compound	space group	functional	remark	result
Sb<sub>2</sub>SeS<sub>2</sub>	R3m	r²SCAN+rVV10	-	unit-cell volume (hexagonal axes, 15 atoms) 378.4 Å³
alpha-TiCr<sub>2</sub>	-	HSE12	-	conventional cell volume 309.3 Å³; number of atoms in the cell 24; volume per atom 12.89 Å³
C<sub>20</sub>H<sub>14</sub>N<sub>2</sub>O<sub>8</sub>	P-1	optPBE-vdW	-	unit cell volume (44 atoms) 430.9 Å³; volume per atom 9.794 Å³
Na<sub>2</sub>MgZrSeS<sub>3</sub>	Pm	DFT-HSE06	-	unit-cell volume 166.8 Å³; number of atoms in the cell 8
V3W2C2N3	R3m	DFT-PBEsol	-	volume of the unit cell (hexagonal axes, Z = 3) 277.7 Å³
Ta4MoSe10	Cm	BEEF-vdW	-	volume of the unit cell 707.1 Å³; number of atoms in the cell 30; volume per atom 23.57 Å³
AlGaS2Se	Cc	r²SCAN-L	-	conventional cell volume 490.2 Å³; number of formula units Z 4; volume per atom 24.51 Å³
TlCO₃	Cmcm	DFT-PBEsol	-	volume of the unit cell (Z = 4) 286.6 Å³
Sc<sub>4</sub>Sb<sub>3</sub>Se	Cmmm	DFT-r2SCAN	-	cell volume V (Z = 2) 387.2 Å³
La3LuCo4Si4	I4mm	DFT-r2SCAN	-	cell volume (Z = 2) 469.7 Å³
Sc3GaO6	Ia-3	r²SCAN+rVV10	-	cell volume 906.4 Å³; number of atoms in the cell 80
USnTe	P4/nmm	r²SCAN+rVV10	-	unit cell volume (Z = 2) 169.8 Å³
CaRhN	P4/mmm	DFT (LDA)	-	unit cell volume 45.61 Å³; number of atoms in the cell 3
Cs2CeInCl6	Fm-3m	DFT-r2SCAN	-	volume of the unit cell (40 atoms) 1532 Å³
Fe<sub>2</sub>PdMn	P3m1	rVV10	not the ground state; doubtful: the cell isn't fully relaxed	unit cell volume (Z = 1) 49.04 Å³
Nb2CS MAX phase	P63/mmc	DFT-r2SCAN	-	unit cell volume 110.3 Å³; number of formula units Z 2
MgZn3Se4	Pm	PET-OMat-S (machine-learned potential)	-	unit-cell volume (8 atoms) 195.7 Å³; volume per atom 24.47 Å³
Y<sub>2</sub>Si<sub>3</sub>N<sub>4</sub>O<sub>3</sub>	P-42<sub>1</sub>m	MACE-MPA-0 (machine-learned potential)	-	unit-cell volume (24 atoms) 287.9 Å³; volume per atom 11.99 Å³
Be(N3)Br	P2/c	r²SCAN+rVV10	-	volume of the conventional unit cell (Z = 2) 162.9 Å³; volume per atom 16.29 Å³
La<sub>2</sub>ReOs<sub>3</sub>	P6<sub>3</sub>/mmc	DFT-r2SCAN	-	cell volume V (Z = 2) 231.2 Å³
Cd<sub>4</sub>Hg<sub>3</sub>Se<sub>3</sub>Te<sub>4</sub>	R3m	DFT-r2SCAN	-	unit cell volume (hexagonal axes) 1370 Å³; number of formula units Z 3
MoWFe<sub>6</sub>Si<sub>4</sub>	I4/mmm	PET-OMat-S (machine-learned potential)	-	unit-cell volume 271.7 Å³; number of formula units Z 2
ThSi2-type BaGe2	I41/amd	r²SCAN+D4	-	cell volume V 334.4 Å³; number of atoms in the cell 12
HfZrCuNiSn<sub>4</sub>	Pmm2	DFT-r2SCAN	-	unit cell volume (8 atoms) 157.1 Å³
Ca<sub>2</sub>Ti<sub>6</sub>O<sub>11</sub>N<sub>2</sub>	Cm	DFT-r2SCAN	-	volume of the unit cell 510.3 Å³; number of formula units Z 2
Y<sub>2</sub>S<sub>2</sub>Se	Immm	SevenNet-l3i5 (machine-learned potential)	-	conventional cell volume (10 atoms) 279.9 Å³
CaBr<sub>4</sub>	R-3m	r²SCAN+rVV10	-	unit cell volume (hexagonal axes) 553.0 Å³; number of formula units Z 3
TeO3	R-3c	DFT-r2SCAN	-	cell volume (hexagonal axes, Z = 6) 277.0 Å³; volume per atom 11.54 Å³
Mo<sub>2</sub>O<sub>6</sub>·H<sub>2</sub>O	Cm	DFT-r2SCAN	-	cell volume 277.2 Å³; number of atoms in the cell 22
gray arsenic	-	DFT (LDA)	-	unit cell volume (hexagonal axes) 123.1 Å³; number of atoms in the cell 6; volume per atom 20.52 Å³
AgIn	P4/nmm	LAK	-	volume of the unit cell 93.56 Å³; number of atoms in the cell 4; volume per atom 23.39 Å³
TiNb<sub>2</sub>Sn	Ama2	DFT-PBE	-	volume of the unit cell (Z = 4) 297.1 Å³